Q: What does r2SCAN give for orthorhombic Y2Pd3P in #69?
A: The EFG Vzz (P) is -1.88 ×10²¹ V/m² and the ηQ(P) is 0.03.

Task: estimate the r2SCAN result for cubic ScIrGa3 in #221.
Answer: EFG Vzz (Sc) 3.44 ×10²¹ V/m², ηQ(Sc) 0.00, unsigned quadrupole coupling constant (QCC) of Sc 18.3 MHz and highest-frequency Sc NQR line 3.92 MHz

Task: estimate the r2SCAN result for orthorhombic TlLu2CuS4 in #63.
Answer: EFG Vzz (Cu) -2.43 ×10²¹ V/m², ηQ(Cu) 0.73, unsigned quadrupole coupling constant (QCC) of Cu 12.9 MHz and highest-frequency Cu NQR line 7.01 MHz

Q: What does r2SCAN give for tetragonal MgIr3Al2 in #123?
A: The EFG Vzz (Mg) is 0.26 ×10²¹ V/m², the ηQ(Mg) is 0.00, the unsigned quadrupole coupling constant (QCC) of Mg is 1.26 MHz, the highest-frequency Mg NQR line is 0.377 MHz, the EFG Vzz (Al) is -0.15 ×10²¹ V/m² and the ηQ(Al) is 0.00.

Task: estimate the r2SCAN result for triclinic Li6AsS5At in #1.
Answer: EFG Vzz (As) -0.52 ×10²¹ V/m², ηQ(As) 0.98, unsigned quadrupole coupling constant (QCC) of As 3.89 MHz, highest-frequency As NQR line 2.24 MHz, EFG Vzz (At) 4.13 ×10²¹ V/m² and ηQ(At) 0.69

Task: estimate the r2SCAN result for hexagonal Ni3ZnB in #194.
Answer: EFG Vzz (Ni) -1.03 ×10²¹ V/m², ηQ(Ni) 0.17, unsigned quadrupole coupling constant (QCC) of Ni 4.04 MHz, highest-frequency Ni NQR line 2.03 MHz, EFG Vzz (Zn) -3.00 ×10²¹ V/m² and ηQ(Zn) 0.00

Q: What does r2SCAN give for orthorhombic Sc2TaCo3 in #65?
A: The EFG Vzz (Sc) is 0.86 ×10²¹ V/m², the ηQ(Sc) is 0.60, the unsigned quadrupole coupling constant (QCC) of Sc is 4.60 MHz, the highest-frequency Sc NQR line is 0.949 MHz, the EFG Vzz (Ta) is -8.25 ×10²¹ V/m² and the ηQ(Ta) is 0.94.

Q: What does r²SCAN+rVV10 give for Rb3Ba2UTe6 in C2/m?
A: The EFG Vzz (Ba) is 3.52 ×10²¹ V/m², the ηQ(Ba) is 0.17, the unsigned quadrupole coupling constant (QCC) of Ba is 20.1 MHz and the highest-frequency Ba NQR line is 10.1 MHz.

Q: What does r2SCAN give for YPt3B in P21/m?
A: The EFG Vzz (Y) is -3.36 ×10²¹ V/m², the ηQ(Y) is 0.34, the EFG Vzz (B) is -0.69 ×10²¹ V/m², the ηQ(B) is 0.25, the unsigned quadrupole coupling constant (QCC) of B is 0.679 MHz and the highest-frequency B NQR line is 0.343 MHz.

Task: estimate the r2SCAN result for rhombohedral Sc8CAs3Te4 in #166.
Answer: EFG Vzz (C) 0.10 ×10²¹ V/m², ηQ(C) 0.00, EFG Vzz (As) -1.21 ×10²¹ V/m², ηQ(As) 0.81, unsigned quadrupole coupling constant (QCC) of As 9.13 MHz and highest-frequency As NQR line 5.04 MHz

Task: estimate the r²SCAN+rVV10 result for triclinic CsAg2ReBr8 in #2.
Answer: EFG Vzz (Cs) -4.81 ×10²¹ V/m², ηQ(Cs) 0.79, unsigned quadrupole coupling constant (QCC) of Cs 0.399 MHz, highest-frequency Cs NQR line 0.080 MHz, EFG Vzz (Ag) -3.87 ×10²¹ V/m² and ηQ(Ag) 0.36

Q: What does r²SCAN+rVV10 give for monoclinic BiAlS in #12?
A: The EFG Vzz (Bi) is -61.7 ×10²¹ V/m², the ηQ(Bi) is 0.55, the unsigned quadrupole coupling constant (QCC) of Bi is 630 MHz, the highest-frequency Bi NQR line is 102 MHz, the EFG Vzz (Al) is -2.81 ×10²¹ V/m² and the ηQ(Al) is 0.33.